monoclinic Ni5O8 in C2/m
functional: r²SCAN+U
lattice vibrational entropy at 50 K: 5 J/(mol K)
lattice vibrational entropy at 100 K: 30 J/(mol K)
lattice vibrational entropy at 200 K: 104 J/(mol K)
lattice vibrational entropy at 298 K: 182 J/(mol K)
lattice vibrational entropy at 600 K: 367 J/(mol K)
lattice vibrational entropy at 1000 K: 521 J/(mol K)

tetragonal IrO6TaZn in P42nm
functional: DFT-r2SCAN
lattice vibrational entropy at 50 K: 11.7 J/(mol K)
lattice vibrational entropy at 100 K: 44.1 J/(mol K)
lattice vibrational entropy at 200 K: 114.3 J/(mol K)
lattice vibrational entropy at 298 K: 175.5 J/(mol K)
lattice vibrational entropy at 600 K: 309.6 J/(mol K)
lattice vibrational entropy at 1000 K: 418.5 J/(mol K)

orthorhombic AlF6Li3 in Pna21
functional: DFT-r2SCAN
lattice vibrational entropy at 50 K: 7 J/(mol K)
lattice vibrational entropy at 100 K: 35 J/(mol K)
lattice vibrational entropy at 200 K: 111 J/(mol K)
lattice vibrational entropy at 298 K: 180 J/(mol K)
lattice vibrational entropy at 600 K: 332 J/(mol K)
lattice vibrational entropy at 1000 K: 454 J/(mol K)
experiment: standard entropy 44.9 cal/(mol K) (298 K)

tetragonal CuO2Sr
functional: DFT-r2SCAN
lattice vibrational entropy at 50 K: 4.8 J/(mol K)
lattice vibrational entropy at 100 K: 22.8 J/(mol K)
lattice vibrational entropy at 200 K: 63.2 J/(mol K)
lattice vibrational entropy at 298 K: 95.2 J/(mol K)
lattice vibrational entropy at 600 K: 159.2 J/(mol K)
lattice vibrational entropy at 1000 K: 208.8 J/(mol K)

Ba3Ag2Zn2P4 in P-3m1
functional: r²SCAN+rVV10
lattice vibrational entropy at 50 K: 56 J/(mol K)
lattice vibrational entropy at 100 K: 161 J/(mol K)
lattice vibrational entropy at 200 K: 315 J/(mol K)
lattice vibrational entropy at 298 K: 416 J/(mol K)
lattice vibrational entropy at 600 K: 603 J/(mol K)
lattice vibrational entropy at 1000 K: 741 J/(mol K)

GaCr(BO3)2 in R-3
functional: r²SCAN+U
lattice vibrational entropy at 50 K: 2 J/(mol K)
lattice vibrational entropy at 100 K: 16 J/(mol K)
lattice vibrational entropy at 200 K: 65 J/(mol K)
lattice vibrational entropy at 298 K: 116 J/(mol K)
lattice vibrational entropy at 600 K: 242 J/(mol K)
lattice vibrational entropy at 1000 K: 355 J/(mol K)

orthorhombic C6H4Cl2N2NiS in Pmma
functional: r²SCAN+rVV10
lattice vibrational entropy at 50 K: 21 J/(mol K)
lattice vibrational entropy at 100 K: 66 J/(mol K)
lattice vibrational entropy at 200 K: 149 J/(mol K)
lattice vibrational entropy at 298 K: 218 J/(mol K)
lattice vibrational entropy at 600 K: 386 J/(mol K)
lattice vibrational entropy at 1000 K: 544 J/(mol K)

trigonal Si2Te3 in P-31m
functional: r²SCAN+rVV10
lattice vibrational entropy at 50 K: 30.5 J/(mol K)
lattice vibrational entropy at 100 K: 77.5 J/(mol K)
lattice vibrational entropy at 200 K: 144.5 J/(mol K)
lattice vibrational entropy at 298 K: 189.5 J/(mol K)
lattice vibrational entropy at 600 K: 273.5 J/(mol K)
lattice vibrational entropy at 1000 K: 336.0 J/(mol K)

β′-LiNiO4P
functional: r²SCAN+U
lattice vibrational entropy at 50 K: 2.8 J/(mol K)
lattice vibrational entropy at 100 K: 18.9 J/(mol K)
lattice vibrational entropy at 200 K: 62.3 J/(mol K)
lattice vibrational entropy at 298 K: 103.6 J/(mol K)
lattice vibrational entropy at 600 K: 198.8 J/(mol K)
lattice vibrational entropy at 1000 K: 280.7 J/(mol K)

hexagonal Cu3Sn in P63/mmc
functional: DFT-r2SCAN
lattice vibrational entropy at 50 K: 18.4 J/(mol K)
lattice vibrational entropy at 100 K: 57.6 J/(mol K)
lattice vibrational entropy at 200 K: 116.0 J/(mol K)
lattice vibrational entropy at 298 K: 153.6 J/(mol K)
lattice vibrational entropy at 600 K: 222.0 J/(mol K)
lattice vibrational entropy at 1000 K: 272.4 J/(mol K)

tetragonal AgCu2NbSe4 in P-42m
functional: r²SCAN+rVV10
lattice vibrational entropy at 50 K: 44.0 J/(mol K)
lattice vibrational entropy at 100 K: 113.6 J/(mol K)
lattice vibrational entropy at 200 K: 222.4 J/(mol K)
lattice vibrational entropy at 298 K: 296.0 J/(mol K)
lattice vibrational entropy at 600 K: 431.2 J/(mol K)
lattice vibrational entropy at 1000 K: 532.0 J/(mol K)

tetragonal ordered Hg0.5Cd0.5S2C2N2 in I-4
functional: DFT-r2SCAN
lattice vibrational entropy at 50 K: 39.9 J/(mol K)
lattice vibrational entropy at 100 K: 86.8 J/(mol K)
lattice vibrational entropy at 200 K: 156.1 J/(mol K)
lattice vibrational entropy at 298 K: 205.8 J/(mol K)
lattice vibrational entropy at 600 K: 305.2 J/(mol K)
lattice vibrational entropy at 1000 K: 385.7 J/(mol K)

Mn2GeSe4 in I-42m
functional: r²SCAN+rVV10
lattice vibrational entropy at 50 K: 42.0 J/(mol K)
lattice vibrational entropy at 100 K: 102.9 J/(mol K)
lattice vibrational entropy at 200 K: 197.4 J/(mol K)
lattice vibrational entropy at 298 K: 261.1 J/(mol K)
lattice vibrational entropy at 600 K: 379.4 J/(mol K)
lattice vibrational entropy at 1000 K: 467.6 J/(mol K)

half-Heusler BiNiTm
functional: DFT-r2SCAN
lattice vibrational entropy at 50 K: 15.0 J/(mol K)
lattice vibrational entropy at 100 K: 45.9 J/(mol K)
lattice vibrational entropy at 200 K: 90.6 J/(mol K)
lattice vibrational entropy at 298 K: 119.1 J/(mol K)
lattice vibrational entropy at 600 K: 170.4 J/(mol K)
lattice vibrational entropy at 1000 K: 208.5 J/(mol K)

MgHg2S3 in Cmc21
functional: r²SCAN+rVV10
lattice vibrational entropy at 50 K: 53.4 J/(mol K)
lattice vibrational entropy at 100 K: 100.8 J/(mol K)
lattice vibrational entropy at 200 K: 175.8 J/(mol K)
lattice vibrational entropy at 298 K: 228.0 J/(mol K)
lattice vibrational entropy at 600 K: 328.2 J/(mol K)
lattice vibrational entropy at 1000 K: 403.2 J/(mol K)

monoclinic Al2BaP2 in P21/c
functional: DFT-r2SCAN
lattice vibrational entropy at 50 K: 15.5 J/(mol K)
lattice vibrational entropy at 100 K: 45.5 J/(mol K)
lattice vibrational entropy at 200 K: 100.5 J/(mol K)
lattice vibrational entropy at 298 K: 142.5 J/(mol K)
lattice vibrational entropy at 600 K: 224.0 J/(mol K)
lattice vibrational entropy at 1000 K: 286.5 J/(mol K)